Tm on Ac's site in TmAcWO6 [P312] was studied in HSE06 (remark: 4f levels left out), where its trap level Et − Ev (0/+) equals 0.92 eV and its trap depth Ec − Et (0/+) equals 3.76 eV. Within HSE06, the tantalum-vacancy pair (TaHf–VO) in ordered Hf0.5Zr0.5O2 [Pc] (an ordered alloy) is found to have a trap level Et − Ev (+/3+) of 3.55 eV, a trap depth Ec − Et (+/3+) of 2.03 eV, a trap level Et − Ev (0/+) of 4.51 eV, a trap depth Ec − Et (0/+) of 1.07 eV, a trap level Et − Ev (-/0) of 4.83 eV and a trap depth Ec − Et (-/0) of 0.76 eV. B on Se's site in Cs3B6H12Se4Br [P63mc] was studied in DD-RSH-CAM, where its trap level Et − Ev (0/+) equals 3.60 eV, its trap depth Ec − Et (0/+) equals 3.53 eV, its trap level Et − Ev (-/0) equals 4.06 eV, its trap depth Ec − Et (-/0) equals 3.08 eV, its trap level Et − Ev (2-/-) equals 6.80 eV and its trap depth Ec − Et (2-/-) equals 0.34 eV. N on Se's site in YSc2In3Se6 [C2/m] (site 8j at 0.24 0.17 0.21) was studied in HSE06, where its trap level Et − Ev (-/0) equals 0.00 eV and its trap depth Ec − Et (-/0) equals 0.73 eV. Within r2SCAN with HSE06 band edges, substitutional nitrogen on the oxygen site (NO) in ordered Hf0.75Zr0.25O2 [P-1] (site 2i at 0.05 0.48 0.62) (remark: further charges may be stable) is found to have a trap level Et − Ev (-/0) of 1.49 eV and a trap depth Ec − Et (-/0) of 4.02 eV. Interstitial manganese (Mn_i) in anatase TiO2 was studied in r2SCAN with HSE06 band edges (remark: further charges may be stable), where its trap level Et − Ev (5+/6+) equals 0.41 eV, its trap depth Ec − Et (5+/6+) equals 3.22 eV, its trap level Et − Ev (4+/5+) equals 1.03 eV, its trap depth Ec − Et (4+/5+) equals 2.60 eV, its trap level Et − Ev (3+/4+) equals 1.63 eV and its trap depth Ec − Et (3+/4+) equals 2.01 eV. Interstitial hydrogen (H_i) in zinc-blende ZnSe [F-43m] was studied in r2SCAN, where its trap level Et − Ev (-/+) equals 1.30 eV. A lithium antisite on the magnesium site (LiMg) in MgLi2Br4 [Cmmm] was studied in HSE06 (remark: further charges may be stable), where its trap level Et − Ev (-/0) equals 0.66 eV and its trap depth Ec − Et (-/0) equals 5.15 eV. Within r2SCAN with HSE06 band edges, substitutional fluorine on the oxygen site (FO) in SrBa3Sb2O9 [P-1] (site 2i at 0.42 0.26 0.57) is found to have a trap level Et − Ev (-/+) of 3.48 eV and a trap depth Ec − Et (-/+) of 1.64 eV. Within r2SCAN, the zinc-vacancy pair (ZnAl–VAl) in w-AlN (remark: Zn_Al–v_Al can rearrange into a lower defect) is found to have a trap level Et − Ev (2-/-) of 1.82 eV and a trap level Et − Ev (3-/2-) of 2.46 eV. Within HSE06, P on C's site next to interstitial N in 4H-SiC [P63mc] is found to have a trap level Et − Ev (0/2+) of 0.91 eV and a trap depth Ec − Et (0/2+) of 2.23 eV. Within HSE06, Re on W's site in ZnWN2 [P63/mmc] (remark: further charges may be stable) is found to have a trap level Et − Ev (0/+) of 0.96 eV and a trap depth Ec − Et (0/+) of 0.00 eV.